Ag2 As1 Cl1 Tl2 (Pmn21) was studied in PBE, where its unit cell volume equals 349.4 Å³ and its number of atoms in the cell equals 12.

Fe1 Na1 S3 (R-3) was studied in PBEsol, where its unit cell volume (hexagonal axes, 30 atoms) equals 557.2 Å³.

Within BEEF-vdW, Co2 Hf3 Ir2 Si5 (Pmm2) is found to have a unit cell volume (12 atoms) of 197.8 Å³ and a volume per atom of 16.49 Å³.

Cd2PI (P3m1) was studied in r2SCAN, where its unit cell volume (4 atoms) equals 128.8 Å³.

Ge1 S1 Se1 (P3m1) was studied in PBE+D3(BJ), where its unit cell volume (6 atoms) equals 123.5 Å³.

rosiaite-type PbSb2O6 was studied in r2SCAN, where its unit cell volume (Z = 1) equals 132.4 Å³.

Within r2SCANh, Al1 In1 P2 (I-42d) is found to have a unit cell volume of 364.8 Å³ and a number of formula units Z of 4.

gamma-LiAlO2 was studied in HSE06+D3, where its unit cell volume (Z = 4) equals 160.8 Å³.

InGaAl8As4P6 (Pm) was studied in r2SCAN, where its unit cell volume equals 437.4 Å³ and its number of formula units Z equals 1.

Within HSE06, 1T-PdSe2 is found to have a unit cell volume (3 atoms) of 60.81 Å³.

Within r2SCAN, Ir2 V1 (Cmcm) is found to have a unit cell volume of 165.3 Å³, a number of formula units Z of 4 and a volume per atom of 13.78 Å³.

Within r2SCAN, Y2AuO2 (I4/mmm) is found to have a unit cell volume (Z = 2) of 177.8 Å³ and a volume per atom of 17.78 Å³.

Within vdW-DF3-opt1, O6 Pb1 Sc2 Ti1 (R3) is found to have a unit cell volume (hexagonal axes, Z = 3) of 369.9 Å³ and a volume per atom of 12.33 Å³.

face-centered cubic K was studied in PET-OMAD-S (machine-learned potential), where its unit cell volume equals 284.2 Å³ and its number of atoms in the cell equals 4.

Ag2 Br4 Zn1 (P-42m) was studied in BLYP, where its unit cell volume (Z = 1) equals 225.9 Å³.

Ga2 S1 Te1 (R3m) was studied in rev-vdW-DF2, where its unit cell volume (hexagonal axes) equals 314.9 Å³, its number of atoms in the cell equals 12 and its volume per atom equals 26.25 Å³.

Hf3Fe4In (R-3m) was studied in vdW-DF2, where its unit cell volume (hexagonal axes) equals 388.6 Å³, its number of formula units Z equals 3 and its volume per atom equals 16.19 Å³.

Within BLYP, gamma-TiAl (P4/mmm) is found to have a unit cell volume (Z = 1) of 33.36 Å³ and a volume per atom of 16.68 Å³.

Al1 As4 Ga1 In1 Sc1 (Pm) was studied in SevenNet-l3i5 (machine-learned potential), where its unit cell volume equals 211.9 Å³ and its number of formula units Z equals 1.

Within r2SCAN, Ir1 Lu6 O12 (R-3) is found to have a unit cell volume (hexagonal axes, 57 atoms) of 725.0 Å³.

Ga1 Se1 (C2/m) was studied in LDA (remark: doubtful: it relaxed to a cell whose proportions differ from the given one's by over 8%), where its unit cell volume equals 186.2 Å³ and its number of atoms in the cell equals 8.

C1 Mo1 N1 Zr1 (P3m1) was studied in LDA, where its unit cell volume (4 atoms) equals 42.93 Å³.

Cl2 Ti1 (P-3m1) was studied in PBE+D3(BJ), where its unit cell volume equals 57.04 Å³, its number of atoms in the cell equals 3 and its volume per atom equals 19.01 Å³.

Within r2SCAN, Mo8 Ta1 Ti3 (Immm) is found to have a unit cell volume of 380.4 Å³ and a number of atoms in the cell of 24.